compound & space group & functional & heat of formation [eV/atom] \\
\hline
tetragonal RhIn₂ & I4/mcm & r2SCAN+rVV10 & -0.41 \\
In3W2Te3Se4 & P-6 & r2SCAN+rVV10 & -0.41 \\